Computed values

Compound & Space group & Theory & Volume per atom [Å³/atom] \\
\hline
BaAg4Te3 & P4/mmm & HSEsol & 26.7 \\